According to r2SCAN+U, with Eu²⁺ and U = 5 eV, CaEuS2 (R-3m) has a r2SCAN+U band gap including 4f electrons of 1.17 eV.